With r2SCAN+rVV10, we obtain for Y4CP (#15) an unscreened plasma frequency of 1.66 eV, a Fermi velocity v_F (rms) of 2.20 ×10⁵ m/s, a ρ·λ of 42.3 ×10⁻¹⁶ Ω m², a minimum plasma frequency of 1.15 eV, a largest principal value of ω_p of 1.98 eV and a ρ_0λ along the best axis of 30.5 ×10⁻¹⁶ Ω m².

With r2SCAN with HSE06 band edges, we obtain for interstitial Si in Mg2Si (Fm-3m) (in the growth that favours it most) (remark: further charges may be stable) an energy of defect formation with the Fermi level at the gap centre of 2.27 eV.

With r2SCAN meta-GGA, we obtain for Cs4TlCl5 (#79) a lowest Γ-point phonon frequency excluding acoustic modes (imaginary reported as negative) of 32.34 cm⁻¹, an average high-frequency dielectric constant of 2.559, a mean long-wavelength refractive index of 1.600 and an optical birefringence (extraordinary minus ordinary) of -0.001.

With r2SCAN meta-GGA, we obtain for Na2YSbS4 (#10) an average distance from the S site to its 6 nearest neighbors of 2.836 angstrom.

With r2SCAN meta-GGA, we obtain for layered perovskite Sr2MoO4 (#139) a compression modulus of 145 GPa.

Calculations on Co13Pt3 (#187) with r2SCAN meta-GGA yield a mass per unit volume of 11.9 g/cm3.

Calculations on BaSnGe3O9 (#188) with r2SCAN shifted to the HSE06 gap yield an ordinary-ray index of refraction at a wavelength of 589 nm of 1.73 and a n_c(589 nm) of 1.72.

Calculations on calcite-type gallium orthoborate with Boltzmann equation in r2SCAN yield a relative coherence contribution to the lattice thermal conductivity at 300 K (BTE, r2SCAN) of 2.00 %, a κ_L,max/κ_L,min at 300 K (r2SCAN, BTE) of 1.04, a lowest principal lattice thermal conductivity at 300 K from the phonon Boltzmann equation with r2SCAN force constants of 16.93 W/(m·K), an average phonon linewidth-to-frequency ratio at 300 K from the Boltzmann transport equation with r2SCAN of 1.10 %, a direction-averaged lattice contribution to the thermal conductivity at 300 K from Boltzmann transport theory at the r2SCAN level of 17.13 W/(m·K) and a r2SCAN orientationally averaged lattice thermal conductivity κ_lat for 20 nm grains at 300 K of 6.81 W/(m·K).

With r2SCAN with HSE06 band edges, we obtain for a Cr dopant on a Si site in quartz (silicon(IV) oxide) (#154) (under the most favorable growth conditions for the defect) an energy of defect formation with the Fermi level at the gap centre of 1.38 eV.

Calculations on a La dopant on a Pb site in tetragonal plumbous oxide (under the most favorable growth conditions for the defect) with r2SCAN+rVV10 with HSE06 band edges (remark: further charges may be stable) yield an energy of defect formation with the Fermi level at the gap centre of 1.13 eV.

Calculations on the KNbO3/Ba0.5Pb0.5Ti0.75Ge0.25O3 interface, strained to Ba0.5Pb0.5Ti0.75Ge0.25O3 (001) with a dielectric-dependent hybrid + SOC yield a valence-band edge of KNbO3 above that of Ba0.5Pb0.5Ti0.75Ge0.25O3 of -0.822 eV, a calculated energy gap of KNbO3 of 2.944 eV and a calculated energy gap of Ba0.5Pb0.5Ti0.75Ge0.25O3 of 2.634 eV.

Calculations on a S dopant on a F site in platinum(IV) fluoride (PtF4) (#43) (on the 16b lattice site at 0.12, 0.09, 0.26) with HSE06 hybrid DFT yield a donor level (+/0) above E_v of 0.44 eV and a donor level (+/0) below E_c of 2.99 eV.